NaInWF6 (P-31c) / r²SCAN+U / hole mass (in the ab plane) 2.4 m_e / hole mass (along c) 1.6 m_e